Calculated properties

[r2SCAN+rVV10 shifted to the HSE06 gap] Rb2PbI2Br2 (space group I4/mmm): RI (long-wavelength limit) = 1.97, high-frequency dielectric constant = 3.88, n(589 nm) = 2.11, birefringence Δn at long wavelengths = 0.022, birefringence Δn at 589 nm = 0.021, optical absorption edge at 1 μm⁻¹ (direct transitions only) = 2.64 eV
[r2SCAN+rVV10 shifted to the HSE06 gap] C₃₀H₃₆N₂O₂ (space group P-1, No. 2): RI (long-wavelength limit) = 1.79, high-frequency dielectric constant = 3.20, n(589 nm) = 1.85, birefringence Δn at long wavelengths = 0.399, birefringence Δn at 589 nm = 0.491, Abbe number = 15
[r2SCAN shifted to the HSE06 gap] Na2Li2TcO4 (space group C2/m): RI (long-wavelength limit) = 1.90, high-frequency dielectric constant = 3.59, n(589 nm) = 1.95, birefringence Δn at long wavelengths = 0.171, birefringence Δn at 589 nm = 0.195, Abbe number = 20
[r2SCAN shifted to the HSE06 gap + spin-orbit coupling] K₅TlCl₆ (space group C2/m, No. 12): RI (long-wavelength limit) = 1.65, high-frequency dielectric constant = 2.72, n(589 nm) = 1.68, birefringence Δn at long wavelengths = 0.000, birefringence Δn at 589 nm = 0.001, Abbe number = 32
[r2SCAN+rVV10 shifted to the HSE06 gap] Na₃Pm₂HoSe₆ (space group C2/m, No. 12): RI (long-wavelength limit) = 2.38, high-frequency dielectric constant = 5.68, n(589 nm) = 2.55, birefringence Δn at long wavelengths = 0.138, birefringence Δn at 589 nm = 0.188, Abbe number = 10
[r2SCAN+rVV10 shifted to the HSE06 gap] TlPaCl₆ (space group R-3, No. 148): RI (long-wavelength limit) = 1.87, high-frequency dielectric constant = 3.50, n(589 nm) = 1.93, birefringence Δn at long wavelengths = 0.005, birefringence Δn at 589 nm = 0.003, Abbe number = 21
[r2SCAN shifted to the HSE06 gap] Ag₂Mn₂GeS₆ (space group C2/m, No. 12): RI (long-wavelength limit) = 3.46, high-frequency dielectric constant = 12.0, n(589 nm) = 3.14, birefringence Δn at long wavelengths = 0.581, birefringence Δn at 589 nm = 1.182, optical absorption edge at 1 μm⁻¹ (direct transitions only) = 1.07 eV
[r2SCAN+U shifted to the HSE06 gap] NiPtF₆ (space group P-31c, No. 163): RI (long-wavelength limit) = 1.76, high-frequency dielectric constant = 3.10, n(589 nm) = 1.79, birefringence Δn at long wavelengths = 0.021, birefringence Δn at 589 nm = 0.024, Abbe number = 32
[r2SCAN+U+rVV10 shifted to the HSE06 gap] Cs₂KMnCl₆ (space group I4/mmm, No. 139): RI (long-wavelength limit) = 1.75, high-frequency dielectric constant = 3.06, n(589 nm) = 1.74, birefringence Δn at long wavelengths = 0.109, birefringence Δn at 589 nm = 0.212, optical absorption edge at 1 μm⁻¹ (direct transitions only) = 1.73 eV
[r2SCAN shifted to the HSE06 gap + spin-orbit coupling] FrPbF₃ (space group R3c, No. 161): RI (long-wavelength limit) = 1.68, high-frequency dielectric constant = 2.84, n(589 nm) = 1.73, birefringence Δn at long wavelengths = 0.002, birefringence Δn at 589 nm = 0.000, Abbe number = 20
[r2SCAN+U shifted to the HSE06 gap] LiCaCeCl₆ (space group P-31c, No. 163): RI (long-wavelength limit) = 1.64, high-frequency dielectric constant = 2.70, n(589 nm) = 1.66, birefringence Δn at long wavelengths = 0.019, birefringence Δn at 589 nm = 0.020, Abbe number = 59
[r2SCAN shifted to the HSE06 gap] Cm(CN₂)F (space group Cmcm, No. 63): RI (long-wavelength limit) = 2.09, high-frequency dielectric constant = 4.36, n(589 nm) = 2.14, birefringence Δn at long wavelengths = 0.427, birefringence Δn at 589 nm = 0.474, Abbe number = 29